According to optB88-vdW, orthorhombic ZrTaTi2Si4 in Cmmm has a cell volume of 259.3 Å³ and a number of formula units Z of 2.
According to r2SCAN, SrPd2Au4 in I4/mmm has a volume of the conventional unit cell (Z = 2) of 268.4 Å³.
According to PET-OMat-S (machine-learned potential), orthorhombic MnGa6 in Cmcm has a unit cell volume of 457.1 Å³ and a number of formula units Z of 4.
At the CHGNet 0.3.0 (machine-learned potential) level, TiN shows a unit-cell volume (8 atoms) of 76.64 Å³ and a volume per atom of 9.580 Å³.
At the SevenNet-0 (machine-learned potential) level, orthorhombic Sc3GaInN5 in Imm2 shows a unit-cell volume (20 atoms) of 230.3 Å³.
According to r2SCAN, spinel Lu2MgSe4 has a unit cell volume of 1503 Å³ and a number of atoms in the cell of 56.
According to r2SCAN+U, trigonal MnSb2O6 in P321 has a unit cell volume (Z = 3) of 320.8 Å³.
At the N12 level, rhombohedral BaSr3O3 in R3m shows a conventional cell volume (hexagonal axes) of 569.6 Å³ and a number of atoms in the cell of 21.
At the OFR2 level, rhombohedral Hf2V3Rh in R-3m shows a unit cell volume (hexagonal axes) of 285.3 Å³ and a number of atoms in the cell of 18.
At the rMS-RPBEl level, trigonal NbTa4Mo in P3m1 shows a unit cell volume of 104.3 Å³ and a number of atoms in the cell of 6.
According to PBE+D3, zinc-blende GaAs in F-43m has a conventional cell volume (8 atoms) of 188.0 Å³ and a volume per atom of 23.50 Å³.
According to PET-MAD-S 1.6 (machine-learned potential), monoclinic Ca3Sn2PbSe6 in C2/m has a cell volume V (Z = 2) of 653.7 Å³.